Calculated properties

At the r²SCAN level, NdCo2As2 in I4/mmm shows a volume of the conventional unit cell of 165.1 Å³, a number of atoms in the cell of 10 and a volume per atom of 16.51 Å³. According to MACE-MPA-0 (machine-learned potential), Sn4ZnSe5 in I4/mmm has a volume of the conventional unit cell (Z = 2) of 551.8 Å³ and a volume per atom of 27.59 Å³. According to HSE, Ag₂HgSnSe₃S in Cm has a volume of the conventional unit cell (Z = 2) of 438.8 Å³. According to r²SCAN, Ba₂YFe₃O₈ in P4/mmm has a volume of the conventional unit cell of 182.4 Å³ and a number of atoms in the cell of 14. At the GGA-PBEsol level, scheelite LuNbO₄ in I4₁/a shows a volume of the conventional unit cell of 280.9 Å³, a number of atoms in the cell of 24 and a volume per atom of 11.71 Å³. According to r²SCAN, Cu₆Si in P4/mmm has a volume of the conventional unit cell of 87.39 Å³ and a number of formula units Z of 1. At the EAM (force field) level, MoNi₆Al in P4/mmm shows a volume of the conventional unit cell (8 atoms) of 95.44 Å³. At the SevenNet-0 (machine-learned potential) level, Hg₆S₂SeTe₃ in Cm shows a volume of the conventional unit cell (Z = 2) of 778.4 Å³. According to DFT-LDA, CuAlCl4 in Cmmm has a volume of the conventional unit cell (12 atoms) of 229.6 Å³. At the HSE06+D3(BJ) level, PtAsO₂F₆ in Cmmm shows a volume of the conventional unit cell (Z = 2) of 274.1 Å³. According to OFR2, Na₂CdSnS₄ in I-4 has a volume of the conventional unit cell of 413.5 Å³ and a number of formula units Z of 2. According to r²SCAN, K₃OsNb₂O₉ in P6₃/mmc has a volume of the conventional unit cell of 771.0 Å³ and a number of formula units Z of 4. At the MS0 level, Na₂TiF₆ in P-31m shows a volume of the conventional unit cell of 114.5 Å³ and a number of atoms in the cell of 9. At the HSE level, Al₂GeTe in I-42d shows a volume of the conventional unit cell (Z = 4) of 428.5 Å³. According to r²SCAN, LaAl₂Si₂ in P-3m1 has a volume of the conventional unit cell of 108.9 Å³ and a number of formula units Z of 1. According to r²SCAN, Nb₆IrSi in P-4m2 has a volume of the conventional unit cell (Z = 2) of 269.1 Å³. According to r²SCAN+rVV10, C₁₇H₁₇ClN₂O₃ in P-1 has a volume of the conventional unit cell of 749.6 Å³ and a number of atoms in the cell of 80. According to r²SCAN, Pd₅Ag₂As in I4/mmm has a volume of the conventional unit cell of 250.4 Å³ and a number of formula units Z of 2. At the rVV10 level, PtTa2Te3Se3 in Cm shows a volume of the conventional unit cell (Z = 2) of 463.2 Å³. According to r²SCAN, ScCuAgIn in F-43m has a volume of the conventional unit cell (Z = 4) of 283.0 Å³. According to PET-OMat-S (machine-learned potential), PbHf₂SiO₈ in Pm has a volume of the conventional unit cell of 143.5 Å³ and a number of atoms in the cell of 12. At the DFT-LDA level, In₅GaSe₃S₃ in P3m1 shows a volume of the conventional unit cell (12 atoms) of 309.6 Å³ and a volume per atom of 25.80 Å³. At the mBEEF level, GePb₄C in Cm shows a volume of the conventional unit cell of 355.7 Å³, a number of atoms in the cell of 12 and a volume per atom of 29.64 Å³. According to PET-OMAD-S (machine-learned potential), Y₃Rh₂ZnAu₂ in Ama2 has a volume of the conventional unit cell of 637.8 Å³ and a number of atoms in the cell of 32. According to r²SCAN, TiCr in P6₃/mmc has a volume of the conventional unit cell (Z = 6) of 181.6 Å³. At the HSE level, ZrPt₂Ga in P6₃/mmc shows a volume of the conventional unit cell of 137.2 Å³, a number of formula units Z of 2 and a volume per atom of 17.14 Å³. According to r²SCAN, Cu3Au-type Pt₃Sn has a volume of the conventional unit cell of 65.24 Å³ and a number of atoms in the cell of 4. According to r²SCAN, LuGe in P-62m has a volume of the conventional unit cell of 280.1 Å³ and a number of formula units Z of 6. According to r²SCAN, RbAgSe in P6₃/mmc has a volume of the conventional unit cell of 178.1 Å³ and a number of atoms in the cell of 6. At the PET-OMat-S (machine-learned potential) level, HfZnMn in I4mm shows a volume of the conventional unit cell (Z = 2) of 97.03 Å³. At the GGA-PBEsol level, BaLaAl₂O₆ in P4/mmm shows a volume of the conventional unit cell of 112.5 Å³ and a number of formula units Z of 1. At the GGA-PBEsol level, Zr₃NbPd₈ in C2/m shows a volume of the conventional unit cell (24 atoms) of 394.7 Å³.